With ensemble Monte Carlo (on r2SCAN's valleys corrected by HSE06), we obtain for ZnAs (Pbca) (remark: with couplings borrowed from higher states) a drift velocity of electrons at 100 kV/cm of 0.54 10⁷ cm/s.